Simulation summary

Formula, System, Theory, Remark, Result
a-O0.6La0.4, Co at an interstitial site, HSE, this method failed its lab check; a learned potential made the glass, standard deviation of the (+3/+2) charge transition level above the VBM across sites 0.16 eV; standard deviation of the (+2/+1) charge transition level above the VBM across sites 0.32 eV; standard deviation of the (+1/0) charge transition level above the VBM across sites 0.15 eV
amorphous SiO2, N on O's site, HSE, this method failed its lab check; a learned potential made the glass; HSE06 spreads holes too much in silica, standard deviation of the (+1/0) charge transition level above the VBM across sites 0.20 eV; standard deviation of the (0/-1) charge transition level above the VBM across sites 0.14 eV
a-O0.6In0.4, La at the In position, HSE, this method failed its lab check; a learned potential made the glass, standard deviation of the (+1/0) charge transition level above the VBM across sites 0.24 eV
amorphous ZnSnO3, O vacancy, HSE, this method failed its lab check; a learned potential made the glass; often metastable, standard deviation of the (+2/+1) charge transition level above the VBM across sites 0.16 eV
a-O0.6667Zr0.1667Si0.1667, H at an interstitial site, HSE, this method failed its lab check; a learned potential made the glass; the carrier often lies away from the defect, standard deviation of the (+1/0) charge transition level above the VBM across sites 0.23 eV; standard deviation of the (0/-1) charge transition level above the VBM across sites 0.21 eV
a-Al0.5N0.5, Sn at the Al position, HSE, this method failed its lab check in oxides; a learned potential made the glass, standard deviation of the (+1/0) charge transition level above the VBM across sites 0.40 eV; standard deviation of the (0/-1) charge transition level above the VBM across sites 0.70 eV; standard deviation of the (+1/-1) charge transition level above the VBM across sites 0.53 eV
amorphous Hf2Si2O5N2, Mo on Hf's site, HSE, this method failed its lab check in oxides; a learned potential made the glass, standard deviation of the (+2/+1) charge transition level above the VBM across sites 0.32 eV; standard deviation of the (+1/0) charge transition level above the VBM across sites 0.41 eV; standard deviation of the (0/-1) charge transition level above the VBM across sites 0.43 eV
amorphous Al2SiO5, Cr on Al's site, HSE, this method failed its lab check; a learned potential made the glass; HSE06 spreads holes too much in silica, standard deviation of the (+2/+1) charge transition level above the VBM across sites 0.46 eV; standard deviation of the (+1/0) charge transition level above the VBM across sites 0.50 eV; standard deviation of the (0/-1) charge transition level above the VBM across sites 0.44 eV
a-O0.6667Te0.3333, W at the Te position, HSE, this method failed its lab check; a learned potential made the glass; the carrier often lies away from the defect, standard deviation of the (+1/0) charge transition level above the VBM across sites 0.43 eV; standard deviation of the (0/-1) charge transition level above the VBM across sites 0.47 eV; standard deviation of the (+2/0) charge transition level above the VBM across sites 0.22 eV; standard deviation of the (+1/-1) charge transition level above the VBM across sites 0.12 eV; standard deviation of the (+2/-1) charge transition level above the VBM across sites 0.10 eV
a-O0.6Y0.4, Al at an interstitial site, HSE, this method failed its lab check; a learned potential made the glass, standard deviation of the (+3/+2) charge transition level above the VBM across sites 0.04 eV; standard deviation of the (+2/+1) charge transition level above the VBM across sites 0.44 eV; standard deviation of the (+3/+1) charge transition level above the VBM across sites 0.21 eV
a-Si0.4N0.4O0.2, electrons trapped by the film itself, HSE, this method failed its lab check in oxides; a learned potential made the glass, standard deviation of the (0/-1) charge transition level above the VBM across sites 0.50 eV; standard deviation of the (-1/-2) charge transition level above the VBM across sites 0.48 eV; standard deviation of the (0/-2) charge transition level above the VBM across sites 0.34 eV
a-O0.6667Ti0.3333, Ge at the Ti position, HSE, this method failed its lab check; a learned potential made the glass; the carrier often lies away from the defect, standard deviation of the (+1/0) charge transition level above the VBM across sites 0.16 eV; standard deviation of the (0/-1) charge transition level above the VBM across sites 0.09 eV
a-Al0.4286O0.4286N0.1429, O interstitial, HSE, this method failed its lab check in oxides; a learned potential made the glass; the carrier often lies away from the defect, standard deviation of the (-1/-2) charge transition level above the VBM across sites 0.19 eV; standard deviation of the (+1/-2) charge transition level above the VBM across sites 0.31 eV
a-O0.6Ga0.4, Cl at the O position, HSE, this method failed its lab check; a learned potential made the glass; the carrier often lies away from the defect; often metastable, standard deviation of the (+1/-1) charge transition level above the VBM across sites 0.29 eV